DFT results

Mg2CdTi3Ru3Ir3 in Imm2 by r2SCAN -> unit-cell volume (Z = 2) 355.5 Å³, volume per atom 14.81 Å³